At the PBEsol level, ordered Si2.75Ge0.25N4 in P1 shows a cell volume V of 298.8 Å³ and a number of atoms in the cell of 28.
At the r2SCAN+rVV10 level, Ge3Te2Se in P-3m1 shows a volume of the unit cell of 147.5 Å³ and a number of atoms in the cell of 6.